Calculated properties

r²SCAN predicts that CaPbGeO5 [C2/c, #15] has an electron effective mass for density of states calculations of 0.39 m_0, an effective density of states in the conduction band at 300 K of 6.2e+18 cm^-3, an energy separation between the two lowest conduction bands of 2.35 eV, a hole effective mass mp* of 2.1 m_0, a density-of-states mass md* for holes of 5.0 m_0 and an effective density of states in the valence band at 300 K of 2.8e+20 cm^-3.

HSE06+SOC gives electrons in MgAl2O4 [Cmcm] a Seebeck coefficient at 300 K and a carrier concentration of 1e+18 cm⁻³ of -367 uV/K, a Seebeck coefficient at 300 K and a carrier concentration of 1e+19 cm⁻³ of -180 uV/K and a Seebeck coefficient at 300 K and a carrier concentration of 1e+20 cm⁻³ of -52 uV/K.

revTPSS gives MgHfCoGa [F-43m, #216] a DOS near EF (about ±0.2 eV) of 0.593 states/eV per atom and a Fermi velocity averaged over the Fermi surface of 2.930 10⁵ m/s.

r²SCAN shifted to the HSE06 gap predicts that orthorhombic perovskite NaOsO3 has a refractive index for 589 nm light polarised parallel to the a-axis of 5.64, a real part of the refractive index for E ∥ b at 589 nm of 5.37 and a refractive index nc at 589 nm of 5.47.

r²SCAN gives SrAu4Sb [F-43m, #216] a formation energy from the elements of -0.42 eV per atom.

r²SCAN+rVV10 predicts that 1T-platinum diselenide (+0.5% strain applied along the [11-20] axis) has a DOS near EF (about ±0.2 eV) of 0.173 states/eV per atom and a Fermi velocity averaged over the Fermi surface of 3.521 10⁵ m/s.

PBEsol predicts that Rb2Pd3Se4 [Fmmm, #69] (remark: without LO-TO splitting) has a maximum zone-center phonon frequency (no LO-TO splitting) of 256 cm^-1.

r²SCAN+rVV10 gives hexagonal Zr(10-11) on top of cubic CdS(110) (remark: this method failed a lab check: work of separation) a work of separation (WoS) of 2.92 J/m².

SevenNet-l3i5 (machine-learned potential) gives Sc5RhNi4 [P4/mmm, #123] a formation energy from the elements of -0.63 eV per atom.

r²SCAN+rVV10 predicts that AgAu2AlTe4 [I-42m, #121] has a CIELAB lightness of 42, a CIELAB a* of -3, a b* value of -20 and a CIELAB chroma C* of 20.

HSE06 gives arsenic nitride [C2/m, #12] a computed electronic band gap of 2.23 eV.

r²SCAN+rVV10 gives K2AgBi [Cmcm, #63] a maximum Pockels coefficient r_max of 0.00 pm/V, a maximum n³r of 0.00 pm/V and a max. EO figure of merit n³r/εr (εr parallel to the field) of 0.00 pm/V.